Simulation summary

We ran r2SCAN on orthorhombic GaMnN₂ [#33] and found that its unit cell volume (Z = 4) is 184.2 Å³.
We ran revPBE+D3(BJ) on tetragonal magnesium metagermanate (MgGeO₃) [#99] and found that its unit cell volume is 56.72 Å³ and its number of atoms in the cell is 5.
When orthorhombic RuMn₂Hf₃ [#65] is calculated with r2SCAN, the unit cell volume is 397.2 Å³, the number of formula units Z is 4 and the volume per atom is 16.55 Å³.
When monoclinic AlGa₃AsSb₂P [#6] is calculated with PBEsol, the unit cell volume is 198.2 Å³, the number of formula units Z is 1 and the volume per atom is 24.77 Å³.
When monoclinic C₂H₅NaO₆P₂Zn [#14] is calculated with r²SCAN+rVV10, the unit cell volume (Z = 4) is 714.0 Å³.
We ran r2SCAN on BaSr3Al2Ir2SbAsO6 [P4mm] and found that its unit cell volume (Z = 1) is 257.8 Å³ and its volume per atom is 16.11 Å³.
We ran r²SCANh on orthorhombic NiK₂S₂ [#72] and found that its unit cell volume is 513.6 Å³, its number of formula units Z is 4 and its volume per atom is 25.68 Å³.
When tetragonal SnNbO₄ [#115] is calculated with MACE-MPA-0 (machine-learned potential), the unit cell volume (Z = 1) is 71.94 Å³.